Simulation summary

VFe6Al (P4/mmm); r2SCAN; energy above hull 16 meV/atom; cohesive energy 4.67 eV/atom; states at Fermi level 0.52 per eV per atom; unenhanced Sommerfeld coefficient 9.76 mJ/(mol K²); density 7.07 g/cm³
B2Fe2NbTa (Amm2); r2SCAN; energy above hull 48 meV/atom; cohesive energy 6.55 eV/atom; states at Fermi level 0.30 per eV per atom; unenhanced Sommerfeld coefficient 4.26 mJ/(mol K²); density 9.80 g/cm³; formation energy with spin-orbit coupling -0.535 eV/atom
Co3GaTi2 (P-3m1); r2SCAN; energy above hull 8 meV/atom; cohesive energy 4.87 eV/atom; states at Fermi level 0.32 per eV per atom; unenhanced Sommerfeld coefficient 4.50 mJ/(mol K²); density 7.53 g/cm³
Y12Co6Al (Im-3); r2SCAN; energy above hull 19 meV/atom; cohesive energy 4.40 eV/atom; states at Fermi level 0.74 per eV per atom; unenhanced Sommerfeld coefficient 32.9 mJ/(mol K²); density 5.25 g/cm³